Simulation summary

## LaHSe (space group P-6m2), carriers: holes
PBEsol, with the gap widened to HSE06's results
ion-clamped dielectric constant (Eg increased to the HSE06 value): 7.1
total (electronic + ionic) dielectric constant with the gap shifted to that of HSE06: 13.2

## BeNH (space group P4/nmm), carriers: electrons
PBEsol, with the gap widened to HSE06's results
ion-clamped dielectric constant (Eg increased to the HSE06 value): 3.1
total (electronic + ionic) dielectric constant with the gap shifted to that of HSE06: 5.3

## Ca4CdO5 (space group I4/m), carriers: electrons
PBEsol, with the gap widened to HSE06's results
ion-clamped dielectric constant (Eg increased to the HSE06 value): 3.8
total (electronic + ionic) dielectric constant with the gap shifted to that of HSE06: 16.8